Simulation summary

RbVOBr4 (space group C2, No. 5)
functional: DFT (PBEsol)
enthalpy of formation: -1.47 eV/atom

strontium cadmium chloride SrCd3Cl8 (space group R-3m, No. 166)
functional: r2SCAN+rVV10
CBM effective mass: 0.42 mₑ

AsSe2 (space group C2, No. 5), chlorine-on-selenium substitution, growth environment most conducive to this defect, lattice site 4c (0.17, 0.79, 0.85)
functional: r2SCAN+rVV10 with HSE06 band edges
E_form (EF at midgap): 0.95 eV

barium lutetium platinum oxide Ba4LuPt3O12 (space group C2/m, No. 12)
functional: hybrid DFT (HSE06)
size of the largest magnetic moment inside any platinum atomic sphere: 0.14 μB
size of the largest magnetic moment inside any oxygen atomic sphere: 0.12 μB

CuAt (space group F-43m, No. 216)
functional: HSE06+D3
computed direct band gap: 1.36 eV
computed band gap in the presence of spin-orbit coupling: 0.58 eV
ρ: 7.75 g/cm³
energy relative to the most stable decomposition products: 39 meV atom⁻¹

EuCdB5O10 (space group P21/c, No. 14)
functional: DFT (r2SCAN)
enthalpy of formation: -2.60 eV/atom

intermetallic Pd2InGa (space group P63/mmc, No. 194)
functional: DFT (r2SCAN)
enthalpy of formation: -0.60 eV/atom

SrHf(BO3)2 (space group R-3), at 600 K
functional: DFT (r2SCAN)
phonon frequency below which 50% of the heat is carried: 60 cm⁻¹
phonon frequency below which 90% of the heat is carried: 217 cm⁻¹

intermetallic La3AcRu (space group C2/m, No. 12)
functional: DFT (r2SCAN)
density of states at the Fermi level: 1.08 per eV per atom

iridium monosilicide (IrSi) (space group P21/c, No. 14)
functional: MACE-MPA-0 (machine-learned potential)
enthalpy of formation: -0.64 eV/atom
lab value: IrSi (Pnma): formation enthalpy = -133.89 kJ/mol

lithium niobium chloride Li2NbCl6 (space group Pnnm, No. 58)
functional: DFT (r2SCAN)
effective electron mass in the c direction: 5.8 mₑ
effective mass of electrons along the crystallographic b axis: 8.7 mₑ
me* along a: 13 mₑ

intermetallic TiAuZnAl (space group Pmmm, No. 47)
functional: DFT (r2SCAN)
D(EF) with spin-orbit interaction: 0.49 per eV per atom

alpha-aluminum oxide (space group R-3c, No. 167), interstitial copper adjacent to a magnesium-on-aluminum substitution
functional: DFT (r2SCAN)
remark: Mg_Al–Cu_i(+2) can rearrange into a lower defect; Mg_Al–Cu_i can rearrange into a lower defect
(+/2+) level relative to the valence band maximum: 0.92 eV

ZrNbSi (space group P4/nmm)
functional: DFT (r2SCAN)
plasma frequency: 4.16 eV
√⟨v_F²⟩: 5.34 ×10⁵ m/s
resistivity–mean free path product (ρλ): 16.7 ×10⁻¹⁶ Ω m²
ωp,min: 2.92 eV
largest principal value of ωp: 4.66 eV
resistivity × MFP along the best axis: 14.2 ×10⁻¹⁶ Ω m²

bismuth magnesium titanate (Bi2MgTiO6) (space group P1, No. 1)
functional: DFT (r2SCAN)
C11: 171 GPa
C12: 21.3 GPa
C13: 49.1 GPa
C22: 174 GPa
C23: 51.6 GPa
C33: 59.5 GPa

intermetallic YScZnAl (space group F-43m, No. 216)
functional: DFT (r2SCAN)
4d-projected electron count per Y site in the occupied bands: 2.6
occupied Y 4d band centre relative to EF: -1.99 eV
3d-projected electron count per Sc site in the occupied bands: 1.9
occupied Sc 3d band centre relative to EF: -1.44 eV
3d-projected electron count per Zn site in the occupied bands: 9.9
occupied Zn 3d band centre relative to EF: -7.27 eV

Y4Au2O (space group I4/mmm)
functional: DFT (r2SCAN)
ρ: 7.97 g/cm³
energy relative to the most stable decomposition products: 66 meV atom⁻¹
cohesive energy (E_coh): 5.18 eV/atom
DOS at EF: 0.70 per eV per atom

intermetallic YCuGa (space group C2/m, No. 12)
functional: DFT (r2SCAN)
reflection dip wavelength λ_dip: 420 nm
reflectance R(λ_dip): 37 %

HfS2Br2 (space group P-1, No. 2)
functional: r2SCAN+rVV10
S–S nearest-neighbor distance: 2.07 Å
shortest Hf–S bond length: 2.58 Å
shortest Hf–Br bond length: 2.69 Å

Ba3(BO3)(PO4) (space group P63mc, No. 186)
functional: DFT (r2SCAN)
CBM effective mass: 0.71 mₑ

yttrium aluminum indium oxide Y2AlInO6 (space group Cm, No. 8), -2% biaxial strain parallel to (100)
functional: DFT (r2SCAN)
remark: without LO-TO splitting
highest optical phonon frequency at Γ: 769 cm⁻¹

K2Ag2TeO6 (space group C2/m, No. 12)
functional: hybrid DFT (HSE06)
computed bandgap: 1.98 eV

antimony triselenide (Sb2Se3) (space group Fdd2, No. 43)
functional: r2SCAN+rVV10
E_hull: 107 meV atom⁻¹
cohesive energy (E_coh): 2.92 eV/atom
ρ: 5.61 g/cm³
ΔHf (incl. SOC): -0.174 eV/atom
lab value: Sb2Se3 (Pnma): cohesive energy = 2.82 eV per atom (heats of formation), formation enthalpy = -30.5 kcal/mol (298 K, high-temperature calorimetry); Sb2Se3 (orthorhombic, Pnma): density = 5.81 g/cm³

intermetallic Ni5Ag3 (space group Pmm2, No. 25)
functional: DFT (r2SCAN)
density of states N(E) averaged over approximately EF ± 0.2 eV: 0.868 states/eV per atom
degree of spin polarisation around EF: -60.69 %
largest single-site spin moment (m_max): 0.735 μB